Calculated properties

At the r2SCAN meta-GGA level, BaMnSc₂S₅ (Pnma, no. 62) shows a calculated minimum vertical gap between the valence and conduction bands of 1.70 eV.

According to r²SCAN+rVV10, Rb2BeHfSe4 (Fddd) has a calculated minimum vertical gap between the valence and conduction bands of 2.83 eV and a calculated SOC-corrected band gap of 2.76 eV.

According to HSE06 hybrid DFT, Tl2US4 (Pbam) has a calculated minimum vertical gap between the valence and conduction bands of 1.39 eV, a calculated SOC-corrected band gap of 0.99 eV and a calculated minimum direct band gap with spin-orbit coupling of 1.07 eV.

According to HSE06 hybrid DFT, ZnSe₂O₅ (Pbcn, no. 60) has a calculated minimum vertical gap between the valence and conduction bands of 4.41 eV and a calculated SOC-corrected band gap of 4.40 eV.

According to HSE06 hybrid DFT, CeThTiN₄ (Cmcm, no. 63) has a calculated minimum vertical gap between the valence and conduction bands of 1.10 eV, a calculated SOC-corrected band gap of 1.04 eV and a calculated minimum direct band gap with spin-orbit coupling of 1.04 eV.

At the HSE06 hybrid DFT level, C₁₉H₁₃ClN₂O₂ (P1̄, no. 2) shows a calculated minimum vertical gap between the valence and conduction bands of 2.11 eV and a calculated SOC-corrected band gap of 2.07 eV.

At the HSE06 hybrid DFT level, Cs₂CeCo₂O₆ (R3̄m, no. 166) shows a calculated minimum vertical gap between the valence and conduction bands of 3.33 eV.

At the HSE06 hybrid DFT level, CsVI3 (P63/mmc) shows a calculated minimum vertical gap between the valence and conduction bands of 3.77 eV and a calculated SOC-corrected band gap of 3.64 eV.